Simulation summary

[r²SCAN] La2MnO4 (space group I4/mmm): unit-cell volume (14 atoms) = 196.4 Å³, volume per atom = 14.03 Å³